Computed values

ZnRb2H4 (010) [Pnma], terminated by H over Rb2ZnH2 / DFT (r2SCAN) / filled surface states above valence top: 0.16 eV / empty surface states below conduction bottom: 0.34 eV / tensile surface stress averaged over directions: 0.0 N/m
Cu3FrS2 [P-3m1], neutral vacancy on the francium sublattice, 36-atom simulation cell / hybrid DFT (HSE06) / theoretical widest gap near the Fermi level: 2.998 eV
TeO3 [P6322] / hybrid DFT (HSE06) / electronic permittivity: 4.52 / refractive index: 2.13 / birefringence: 0.050 / reflectance below the gap: 0.130 / electronic polarisability: 5.65 Å³ per formula unit
Al2Ir3V [P4/mmm], 193Ir Mössbauer parameters / DFT (r2SCAN) / mean isomer shift against Ir metal: 0.24 mm/s
AgPt6Mo [P4/mmm] / DFT (r2SCAN) / field gradient's asymmetry (Mo): 0.00 / field gradient Vzz (Ag): 3.90 ×10²¹ V/m² / field gradient's asymmetry (Ag): 0.00
Ti2Ta6W [P-3m1] / DFT (r2SCAN) / sizes of spin moments (with spin-orbit coupling, Ti): 0.26 μB
Li2SeO4 [R-3] / hybrid DFT (HSE06) / electronic permittivity: 2.38 / refractive index: 1.54 / birefringence: 0.008 / reflectance below the gap: 0.046 / electronic polarisability: 6.56 Å³ per formula unit
Bi3Pb3Au2Ni [P-62m] / DFT (r2SCAN) / formation energy: 0.0 eV/atom
SrAl2Ge2O8 [P-3] / r2SCAN+U ΔSCF, scaled to measurement / estimated energy of Ce³⁺'s lowest 4f-5d absorption: 4.13 eV
InZnCu6 [Pmm2] / DFT (r2SCAN) / bulk modulus: 137 GPa
Zn2Na2Si2O7 [Ama2] / hybrid DFT (HSE06) / electronic permittivity: 2.61 / refractive index: 1.62 / birefringence: 0.021 / reflectance below the gap: 0.055 / electronic polarisability: 13.3 Å³ per formula unit
Zr3ScC [Pm-3m] / PET-OMAD-S (machine-learned potential) / volume: 19 Å³/atom
ZnInGaO4 [R3m], Si on Ga's site, in the growth that favours it most / r2SCAN with HSE06 band edges (remark: further charges may be stable) / formation energy with Fermi level in mid gap: -0.48 eV
a-Sc0.9La0.1O0.91N0.39 on gallium nitride / r2SCAN with hybrid band edges (remark: a learned potential made the glass) / hole barrier: -0.368 eV
Zn3AgPt4Ba2 [P-4m2] / DFT (r2SCAN) / unscreened plasma energy of free electrons: 3.60 eV / least unscreened plasma energy over polarisations: 2.76 eV / lowest plasmon: 20.28 eV / plasmonic quality −ε1/ε2 at 633 nm: 0.07 / sunlight absorbed by an opaque piece: 43 % / daylight through a 10 nm film: 32 %
YTa2Fe3 [P4/mmm] / DFT (r2SCAN) / nearest neighbours (Ta–Fe): 2.56 Å / nearest neighbours (Y–Fe): 3.00 Å
SrBiS2F [P4/nmm], Sr vacancy, in the growth that favours it most / r2SCAN+rVV10 with HSE06 band edges (remark: further charges may be stable; By its imaginary polar vibration the perfect crystal would distort at 0 K, and these numbers are for the undistorted form) / formation energy with Fermi level at valence band top (charge +4): 0.69 eV / formation energy with Fermi level at valence band top (charge +2): 2.26 eV / formation energy with Fermi level at valence band top (charge +1): 3.25 eV / formation energy with Fermi level at valence band top (charge 0): 3.56 eV / formation energy with Fermi level at valence band top (charge -2): 4.40 eV
RhSr3Sb2 [Pnma] / r2SCAN+rVV10 / nearest neighbours (Rh–Sb): 2.72 Å / nearest neighbours (Sr–Rh): 3.11 Å
Mo7Nb [P4/mmm] / DFT (r2SCAN) / interband ε2 (3 eV): 23 / interband ε2 (5 eV): 20
NiLiP [P4/nmm] / DFT-PBEsol / resistivity from phonons at 300 K (in the basal plane): 22.76 μΩ cm / resistivity from phonons at 300 K (along c): 44.80 μΩ cm / electron-phonon coupling constant λ: 0.639 / electrons' mean free path at 300 K: 3.284 nm
IrAuS2 [P63/mmc] / hybrid DFT (HSE06) / theoretical band gap: 2.1 eV
Ag3Na3Sb2 [R-3m], uniaxial strain ∥ [0001]: +1% / r2SCAN0 / theoretical band gap: 1.6 eV
Mg3Ag4Ga2 [C2/m] / DFT (r2SCAN) / volume: 18 Å³/atom
amorphous tungsten-oxygen (25 at.% W and 75 at.% O), chlorine interstitial, site-averaged / hybrid DFT (HSE06) (remark: this method missed its lab check; a learned potential made the glass; often inside a band) / vertical level above valence band (charge 0 to -1): 3.59 eV / vertical level below conduction band (charge 0 to -1): 0.17 eV
In2Ba5 [Ibam] / DFT (r2SCAN) / resistivity times mean free path along worst axis: 297 ×10⁻¹⁶ Ω m² / spin polarisation of current: 93 %
Hf2ZrPd4Sb4 [I-42m] / r2SCAN + SOC (remark: The undoped crystal's own electrons and holes change the coefficient by 10 μV/K or more up to 10¹⁹ per cm³ at 900 K, and the second set's often at heavier doping and lower temperature too. Those values hang on the gap, and on giving electrons and holes the same relaxation time. HSE06 gives these bands a gap of 0.93 eV) / undoped Seebeck coefficient with scattering by density of states (600 K): 2 μV/K / undoped Seebeck coefficient with scattering by density of states (900 K): -15 μV/K
WSc2O6 [P42/mnm] / hybrid DFT (HSE06) / electronic permittivity: 4.58 / refractive index: 2.14 / birefringence: 0.089 / reflectance below the gap: 0.132 / electronic polarisability: 13.7 Å³ per formula unit
CuNi6Nb [P-6m2] / DFT (r2SCAN) / mean Bader charge (Nb): 1.22 e / mean Bader charge (Ni): -0.22 e / mean Bader charge (Cu): 0.12 e
Al2Sr2O5 [Pbca] / hybrid DFT (HSE06) / theoretical band gap: 5.9 eV
Sn2Ga4TeS [I-4] / MN15 / theoretical band gap: 1.7 eV
ErPt2Ga [P63/mmc], (10-16) surface / DFT (r2SCAN) / work function: 3.7 eV
TaBe [Cmcm] / DFT (r2SCAN) / nearest neighbours (Be–Be): 2.08 Å / nearest neighbours (Ta–Be): 2.50 Å